Simulation summary

Te–Ga in 8 µm of silicon, doped to 3e14 cm⁻³; drift-diffusion with capture rates from HSE06-corrected PBE levels and PBE couplings; log10 of the dark current per unit area: -21.6 A/cm²